First-principles data

Within PBEsol+DMFT, Hf3Ru2Cu [P4/mmm] is found to have an electronic specific heat coefficient Cel/T of 6.714 mJ/(mol K²).
BaRu₂SiP [I4mm] was studied in PBEsol+DMFT, where its electronic specific heat coefficient Cel/T equals 5.175 mJ/(mol K²).
TiGaSb [P4/nmm] was studied in PBEsol+DMFT, where its electronic specific heat coefficient Cel/T equals 8.151 mJ/(mol K²).
MgTi₄O₈ [F4̄3m] was studied in PBEsol+DMFT, where its electronic specific heat coefficient Cel/T equals 26.48 mJ/(mol K²).